DFT results

Task: estimate the r²SCAN result for monoclinic Ca3 N6 Sn1 Zr2 (C2/m).
Answer: ⟨V_Bader⟩(Ca) 11.5 Å³, ⟨V_Bader⟩(Zr) 10.8 Å³, ⟨V_Bader⟩(Sn) 12.4 Å³ and ⟨V_Bader⟩(N) 15.1 Å³

Q: What does r2SCAN+rVV10 give for rhombohedral Ba1 Ni1 Rh1 Sr1 (R3m)?
A: The ⟨V_Bader⟩(Ba) is 41.6 Å³, the ⟨V_Bader⟩(Sr) is 34.6 Å³, the ⟨V_Bader⟩(Ni) is 20.6 Å³ and the ⟨V_Bader⟩(Rh) is 28.9 Å³.

Task: estimate the r²SCAN result for tetragonal Ge4 La2 Pd3 Ru1 (P-4m2).
Answer: ⟨V_Bader⟩(La) 21.3 Å³, ⟨V_Bader⟩(Ru) 19.9 Å³, ⟨V_Bader⟩(Pd) 20.0 Å³ and ⟨V_Bader⟩(Ge) 17.3 Å³

Task: estimate the r2SCAN+U+rVV10 result for orthorhombic Br5 Cl1 Rb2 W1 (Fmm2).
Answer: ⟨V_Bader⟩(Rb) 28.3 Å³, ⟨V_Bader⟩(W) 14.0 Å³, ⟨V_Bader⟩(Br) 35.8 Å³ and ⟨V_Bader⟩(Cl) 31.5 Å³

Task: estimate the r²SCAN result for La2AgAu3 (Fmmm).
Answer: ⟨V_Bader⟩(La) 22.1 Å³, ⟨V_Bader⟩(Ag) 22.5 Å³ and ⟨V_Bader⟩(Au) 26.5 Å³

Task: estimate the r²SCAN result for orthorhombic Co3 Ni3 Ta2 (Pmmm).
Answer: ⟨V_Bader⟩(Ta) 12.3 Å³, ⟨V_Bader⟩(Co) 11.7 Å³ and ⟨V_Bader⟩(Ni) 11.7 Å³

Task: estimate the r²SCAN result for La6Ru3Bi (P21/m).
Answer: ⟨V_Bader⟩(La) 26.3 Å³, ⟨V_Bader⟩(Ru) 32.6 Å³ and ⟨V_Bader⟩(Bi) 45.6 Å³

Q: What does r²SCAN give for tetragonal Mg1 Rh4 Sn3 Y2 (P-4m2)?
A: The ⟨V_Bader⟩(Y) is 16.8 Å³, the ⟨V_Bader⟩(Mg) is 6.0 Å³, the ⟨V_Bader⟩(Rh) is 24.5 Å³ and the ⟨V_Bader⟩(Sn) is 22.0 Å³.

Q: What does r2SCAN+rVV10 give for monoclinic Ac1 Sc2 Se6 Tl3 (C2/m)?
A: The ⟨V_Bader⟩(Tl) is 30.6 Å³, the ⟨V_Bader⟩(Sc) is 11.2 Å³, the ⟨V_Bader⟩(Ac) is 25.0 Å³ and the ⟨V_Bader⟩(Se) is 33.4 Å³.

Q: What does r²SCAN give for monoclinic Li3 O6 Rh2 Tl1 (C2/m)?
A: The ⟨V_Bader⟩(Li) is 3.2 Å³, the ⟨V_Bader⟩(Tl) is 15.2 Å³, the ⟨V_Bader⟩(Rh) is 12.0 Å³ and the ⟨V_Bader⟩(O) is 12.5 Å³.

Q: What does r2SCAN+rVV10 give for orthorhombic Np1 Rb1 Te3 Zn1 (Cmcm)?
A: The ⟨V_Bader⟩(Rb) is 29.3 Å³, the ⟨V_Bader⟩(Zn) is 16.8 Å³, the ⟨V_Bader⟩(Np) is 23.3 Å³ and the ⟨V_Bader⟩(Te) is 47.0 Å³.

Task: estimate the r2SCAN+rVV10 result for orthorhombic Al4 Ca1 Te7 (Pmn2_1).
Answer: ⟨V_Bader⟩(Ca) 17.7 Å³, ⟨V_Bader⟩(Al) 8.4 Å³ and ⟨V_Bader⟩(Te) 50.2 Å³

Task: estimate the r²SCAN result for orthorhombic Ba5 O10 Sb2 (Cmc2_1).
Answer: ⟨V_Bader⟩(Ba) 24.2 Å³, ⟨V_Bader⟩(Sb) 9.1 Å³ and ⟨V_Bader⟩(O) 15.3 Å³

Task: estimate the r²SCAN result for arsenopyrite-type rhodium diphosphide (P2_1/c).
Answer: ⟨V_Bader⟩(Rh) 14.7 Å³ and ⟨V_Bader⟩(P) 15.3 Å³

Q: What does r²SCAN give for tetragonal Au1 Ca1 In2 Pt1 (P4/nmm)?
A: The ⟨V_Bader⟩(Ca) is 15.4 Å³, the ⟨V_Bader⟩(Pt) is 30.4 Å³, the ⟨V_Bader⟩(Au) is 26.9 Å³ and the ⟨V_Bader⟩(In) is 21.1 Å³.

Task: estimate the r²SCAN result for monoclinic Ba3 Ga3 Zn8 (C2/m).
Answer: ⟨V_Bader⟩(Ba) 28.4 Å³, ⟨V_Bader⟩(Zn) 19.2 Å³ and ⟨V_Bader⟩(Ga) 25.5 Å³